Simulation summary

formula	space group	functional	electron-phonon coupling parameter λ$_{ep}$	Σλ_ν/λ for the three lowest phonon branches (ν = 1–3) [%]	T$_{c}$ [K]	anisotropic T$_{c}$ [K]	Sommerfeld constant γ including the electron-phonon factor (1 + λ) [mJ/(K² mol of formula units)]	Fermi-level density of states g(E$_{F}$) summed over spin [per eV per atom]
LiN	Immm	r²SCAN	0.28	34	0.00	0.00	1.1	0.18